DFT results

r²SCAN run on InPd2Sc2(100) (P4/mbm), top layer a half layer of In, then Pd finished: Δz of surface In (positive away from the slab center) = -0.21 Å
r²SCAN+U run on MnGeO5B (P21/c) finished: maximum local magnetic moment = 3.34 μB, μ0M = 0.63 T, energy change from FM to the most stable non-FM ordering = 2 meV per magnetic atom
r²SCAN run on Ca4PtAgAu2 (R-3m) finished: shear modulus G = 22.1 GPa, Young's modulus (Y) = 58.5 GPa, Poisson's ratio σ = 0.32, density = 7.71 g/cm³, bulk modulus = 54.7 GPa, universal elastic anisotropy (AU) = 0.12
PBEsol run on Tl2SeI4(101) (I4/mmm), film thickness 11.7 Å finished: surface ionization energy = 5.2 eV